Simulation summary

formula, symmetry, functional, remark, result
hexagonal La5Sb3, P63/mcm, DFT-PBE, -, conventional cell volume 529.6 Å³; number of atoms in the cell 16
tetragonal Ba2OsN2, I4/mmm, DFT (r2SCAN), -, conventional cell volume 228.9 Å³; number of atoms in the cell 10; volume per atom 22.89 Å³
In2GaAlN4, P3m1, GFN1-xTB (tight binding), -, unit cell volume 119.9 Å³; number of atoms in the cell 8; volume per atom 14.99 Å³
monoclinic Ti5S2, C2/c, DFT (r2SCAN), -, unit cell volume 427.3 Å³; number of atoms in the cell 28
L1₂-ordered Pd3Ag, -, DFT (r2SCAN), -, unit cell volume 61.70 Å³; number of atoms in the cell 4
tetragonal Rh2CoAl3, P4/mmm, r²SCAN+rVV10, -, cell volume V (6 atoms) 75.24 Å³
orthorhombic Ta3Hf3Ti2Si8, Pmm2, PET-OMat-S (machine-learned potential), -, cell volume 261.7 Å³; number of atoms in the cell 16; volume per atom 16.36 Å³
trigonal Sn8Ge7Si, P3m1, GFN1-xTB (tight binding), -, unit-cell volume 455.9 Å³; number of atoms in the cell 16; volume per atom 28.50 Å³
hexagonal W2AlC, P63/mmc, HSE12s, -, unit-cell volume 104.4 Å³; number of atoms in the cell 8
monoclinic dibismuth triselenide (Bi2Se3), C2/m, r²SCAN+rVV10, -, cell volume (20 atoms) 577.6 Å³
tetragonal NaAg4Cl5, I4/mmm, PET-MAD-S 1.6+D3(BJ) (machine-learned potential), -, cell volume V 421.4 Å³; number of atoms in the cell 20; volume per atom 21.07 Å³
orthorhombic Bi2GeO5, Cmc21, DFT-PBEsol, -, cell volume (32 atoms) 461.1 Å³
tetragonal Zr2N2O, I4/mmm, SevenNet-l3i5 (machine-learned potential), -, conventional cell volume (Z = 2) 183.1 Å³
BaPt2Ge2, P4/nmm, DFT-PBE, -, unit-cell volume (Z = 2) 213.6 Å³
cubic Ba2NiTeO6, Fm-3m, HSEsol, not the ground state, cell volume 515.5 Å³; number of atoms in the cell 40
monoclinic lithium indium double molybdate (LiInMo2O8), C2/c, DFT (r2SCAN), -, volume of the unit cell (48 atoms) 550.6 Å³; volume per atom 11.47 Å³
anatase-type tin(IV) oxide, -, DFT (r2SCAN), -, unit cell volume 164.0 Å³; number of formula units Z 4
tetragonal SrTi2C2, I4/mmm, HISS, -, unit cell volume (Z = 2) 165.4 Å³
Au2In3, P-3m1, DFT (r2SCAN), -, conventional cell volume 116.2 Å³; number of atoms in the cell 5; volume per atom 23.24 Å³
orthorhombic Pt5Cu, Cmmm, BLYP, -, unit-cell volume 192.4 Å³; number of atoms in the cell 12
rhombohedral Zn3Al2SeS5, R3, DFT (r2SCAN), -, volume of the unit cell (hexagonal axes) 700.9 Å³; number of atoms in the cell 33
tetragonal AlHfNbO6, P42nm, SCAN, -, conventional cell volume (18 atoms) 196.9 Å³
cubic V4CuTe8, F-43m, DFT (r2SCAN), -, unit-cell volume 1326 Å³; number of atoms in the cell 52; volume per atom 25.49 Å³
cubic GaB3P4, P-43m, DFT-PBEsol, -, conventional cell volume 108.0 Å³; number of formula units Z 1
hexagonal Al2B, P63/mmc, r²SCAN+D3(BJ), -, unit cell volume (6 atoms) 91.79 Å³
CoNiSi2, P4/mmm, SCAN, -, unit cell volume 41.79 Å³; number of formula units Z 1; volume per atom 10.45 Å³
cubic NbMnCoGa, F-43m, hybrid DFT (HSE06), -, cell volume V 203.9 Å³; number of formula units Z 4
orthorhombic CeMnSi2, Cmcm, DFT (r2SCAN), -, unit cell volume (16 atoms) 298.6 Å³; volume per atom 18.66 Å³
orthorhombic NbW, Cmme, DFT (r2SCAN), -, conventional cell volume (Z = 4) 134.5 Å³
tetragonal BaCaBiF, P4/nmm, SCAN+rVV10, -, cell volume V (Z = 2) 239.2 Å³; volume per atom 29.90 Å³
tetragonal Zr3Fe2Rh, P4/mmm, SevenNet-l3i5 (machine-learned potential), -, cell volume (Z = 1) 99.87 Å³
triclinic CuPtF6, P-1, r²SCAN+U, -, conventional cell volume 96.64 Å³; number of atoms in the cell 8